Compound	Symmetry	Method	Remark	Result
gamma-TiCu	P4/nmm	EAM (force field)	-	cell volume V (4 atoms) 59.38 Å³
CO2-III	-	HSE06+D3	-	unit cell volume (12 atoms) 182.0 Å³; volume per atom 15.17 Å³
Si2C3H6	Fd-3m	DFT-HSE06	-	unit cell volume 2950 Å³; number of formula units Z 16
In2PbBr2I2	C2/m	r2SCAN+rVV10	-	unit cell volume 522.4 Å³; number of atoms in the cell 14
ordered Sc0.5In0.5N	Amm2	PET-OMat-S (machine-learned potential)	-	cell volume 295.4 Å³; number of atoms in the cell 24
Hg2MgZnSe4	Aem2	DFT-r2SCAN	-	unit-cell volume (32 atoms) 859.3 Å³; volume per atom 26.85 Å³
Ge3Si5C4	Pm	MACE-MPA-0 (machine-learned potential)	doubtful: it relaxed to a cell whose proportions differ from the given one's by over 8%	cell volume V 165.4 Å³; number of formula units Z 1; volume per atom 13.78 Å³
SrYAgSe3	Cmcm	r2SCAN-L	-	unit-cell volume 617.5 Å³; number of atoms in the cell 24
TlFeB2O6	R-3	DFT-PBEsol	not the ground state	unit-cell volume (hexagonal axes, Z = 3) 305.3 Å³; volume per atom 10.18 Å³
GeSn5C2	Pm	DFT-PBEsol	-	conventional cell volume 170.2 Å³; number of formula units Z 1; volume per atom 21.28 Å³
PdSnTe2	R-3m	WC	-	unit cell volume (hexagonal axes) 305.1 Å³; number of formula units Z 3
ReSTe	F-43m	DFT-PBE	-	cell volume V 1056 Å³; number of formula units Z 16
orthorhombic VIr	-	HSEsol	-	volume of the unit cell 105.3 Å³; number of formula units Z 4; volume per atom 13.16 Å³
Y8TcSi7O28	P1	PBE0	-	volume of the conventional unit cell 576.0 Å³; number of formula units Z 1; volume per atom 13.09 Å³
LiMg14MnO16	P4/mmm	DFT-PBEsol	-	volume of the conventional unit cell 297.1 Å³; number of atoms in the cell 32
Cs2PdF6	Fm-3m	PET-OMAD-S (machine-learned potential)	-	unit cell volume 723.6 Å³; number of atoms in the cell 36; volume per atom 20.10 Å³
Li2NbOsSe6	R3	DFT (LDA)	-	unit cell volume (hexagonal axes) 575.7 Å³; number of formula units Z 3
Sr2Br3F13	P-1	PBE0	-	unit cell volume 716.0 Å³; number of atoms in the cell 36
ZnRu2Se4S	Pca2_1	DFT-r2SCAN	-	unit-cell volume (Z = 4) 576.6 Å³
Ir2Cu3	C2/m	DFT-r2SCAN	-	unit cell volume 128.6 Å³; number of formula units Z 2
HfTi2N3	Immm	SevenNet-l3i5 (machine-learned potential)	-	unit cell volume 124.3 Å³; number of formula units Z 2
ordered Ga0.6Al0.4As0.6Sb0.4	Cm	r2SCAN+rVV10	-	volume of the conventional unit cell (20 atoms) 497.9 Å³
Tl2SnSe3	P-1	PET-OMAD-S (machine-learned potential)	-	unit cell volume 351.5 Å³; number of atoms in the cell 12; volume per atom 29.30 Å³
ordered Cd0.5Hg0.5S	P-4m2	PBE+D3(BJ)	-	volume of the conventional unit cell (4 atoms) 102.9 Å³; volume per atom 25.74 Å³